Calculated properties

At the DFT (r2SCAN) level, SrPd$_{4}$In in F-43m shows an EPC constant λ of 0.587 and an electron mean free path λ (300 K) of 3.956 nm.
According to DFT-PBEsol, NbW$_{2}$ in Cmme has an EPC constant λ of 0.256 and an electron mean free path λ (300 K) of 15.37 nm.
At the DFT-PBEsol level, AgGe in Cmcm shows an EPC constant λ of 0.828 and an electron mean free path λ (300 K) of 6.221 nm.
According to DFT-PBEsol, Ta$_{3}$Au in Cmmm has an EPC constant λ of 0.495 and an electron mean free path λ (300 K) of 5.739 nm.
According to DFT (r2SCAN), NiCuAs in F-43m (remark: doubtful) has an EPC constant λ of 0.998 and an electron mean free path λ (300 K) of 2.926 nm.